Simulation summary

* orthorhombic intermetallic TiMo in Cmmm, No. 65: GGA-PBE conventional cell volume 63.83 Å³, number of formula units Z 2
* monoclinic GaSeBr in P21/m, No. 11: HSE06+D3 unit-cell volume (6 atoms) 181.1 Å³
* tetragonal SrRu2SiAs in I4mm, No. 107: r²SCAN unit cell volume (Z = 2) 187.1 Å³
* rhombohedral intermetallic CaCuZn2 in R3m, No. 160: r2SCAN+SOC cell volume (hexagonal axes) 235.7 Å³, number of formula units Z 3
* tetragonal La3CeO4Cl4 in P4mm, No. 99: r2SCAN+D3 conventional cell volume 230.6 Å³, number of formula units Z 1
* cubic intermetallic RuCu3 in Pm-3m, No. 221: r²SCAN unit cell volume (Z = 1) 48.55 Å³
* monoclinic Ge2VBr6 in C2/m, No. 12: r2SCAN+U+rVV10 unit cell volume 507.4 Å³, number of formula units Z 2
* orthorhombic HfTi3Si4 (hafnium titanium silicide) in Pmmm, No. 47: GGA-PBEsol conventional cell volume 118.8 Å³, number of formula units Z 1, volume per atom 14.85 Å³
* cubic intermetallic ZrAu2Zn in Fm-3m, No. 225: r²SCAN cell volume 284.5 Å³, number of atoms in the cell 16, volume per atom 17.78 Å³
* monoclinic GdAuS2 (gadolinium gold sulfide) in C2/m, No. 12: r²SCAN volume of the unit cell (Z = 2) 218.2 Å³
* HfNb2MoC4 in C2/m: MACE-MPA-0 (machine-learned potential) unit cell volume 182.9 Å³, number of atoms in the cell 16
* rhombohedral Zn5S3Se2 in R3m, No. 160: Stillinger-Weber (force field) cell volume (hexagonal axes, 30 atoms) 632.8 Å³
* monoclinic Sn5HgSe6 (tin mercury selenide) in C2/m, No. 12: r²SCAN unit cell volume (Z = 2) 638.4 Å³
* orthorhombic Zn4TeSe3 in Pmm2, No. 25: HSE06+D3 volume of the conventional unit cell 187.5 Å³, number of atoms in the cell 8
* tetragonal Mg2HgZnS4 (magnesium mercury zinc sulfide) in I-42m, No. 121: PBEsol+U unit cell volume 354.0 Å³, number of formula units Z 2
* monoclinic Ag2Al2SSe3 in C2, No. 5: r2SCAN+rVV10 conventional cell volume 371.7 Å³, number of formula units Z 2
* rhombohedral intermetallic PtAu in R-3m, No. 166: GGA-PBE cell volume V (hexagonal axes) 100.8 Å³, number of atoms in the cell 6, volume per atom 16.79 Å³
* triclinic ZnInGaSe3Te in P1, No. 1: SevenNet-l3i5 (machine-learned potential) unit cell volume (7 atoms) 201.0 Å³, volume per atom 28.71 Å³
* orthorhombic intermetallic ScCu4Ga in Cmmm, No. 65: r²SCAN volume of the unit cell 169.1 Å³, number of formula units Z 2
* rhombohedral Pb4SeTe3 in R3m, No. 160: PET-OMAD-S (machine-learned potential) cell volume (hexagonal axes, 24 atoms) 998.0 Å³, volume per atom 41.59 Å³
* cubic intermetallic AgCu2Al in F-43m, No. 216: GGA-PBE unit cell volume (16 atoms) 225.5 Å³, volume per atom 14.09 Å³
* orthorhombic BaLu2ZnO5 (barium lutetium zinc oxide) in Imm2, No. 44: r2SCANh cell volume (18 atoms) 241.2 Å³
* tetragonal intermetallic Ti2MoNbRu4 in P4/mmm, No. 123: HSE volume of the conventional unit cell 117.2 Å³, number of atoms in the cell 8, volume per atom 14.64 Å³
* orthorhombic PbSnPF in Amm2, No. 38: DFT-LDA cell volume V 169.5 Å³, number of atoms in the cell 8, volume per atom 21.19 Å³
* orthorhombic GaBPSb in I212121, No. 24: GGA-PBEsol conventional cell volume 298.2 Å³, number of formula units Z 4, volume per atom 18.64 Å³
* trigonal Ba2NH in P-3m1, No. 164: PET-OMAD-S (machine-learned potential) volume of the unit cell (Z = 1) 89.56 Å³, volume per atom 22.39 Å³
* K3BiF6 in R3: r²SCAN conventional cell volume (hexagonal axes) 590.3 Å³, number of atoms in the cell 30
* NaZnP in F-43m: r²SCAN unit-cell volume (Z = 4) 224.5 Å³
* hexagonal WH (tungsten hydride) in P63/mmc, No. 194: HISS+SOC conventional cell volume 34.57 Å³, number of formula units Z 2
* orthorhombic CuAlS2 (copper aluminum sulfide) in Pna21, No. 33: r²SCAN cell volume (16 atoms) 294.6 Å³
* trigonal RbLiIrCl6 (rubidium lithium iridium chloride) in P-31c, No. 163: PET-OMat-S (machine-learned potential) conventional cell volume (18 atoms) 530.1 Å³
* tetragonal Ag2TlInS4 (silver thallium indium sulfide) in I-4, No. 82: HSE unit cell volume (16 atoms) 404.1 Å³